Simulation summary

## HfTiRe (P4/nmm), (001) surface, slab: large
DFT-r2SCAN results
E<sub>ads</sub>(F) from r2SCAN: -2.648 eV

## Zr<sub>4</sub>GaSn<sub>3</sub>Po<sub>4</sub> (P-42m, #111), (001) surface plane, slab: large
DFT-r2SCAN results
E<sub>ads</sub>(F) from r2SCAN: -0.93 eV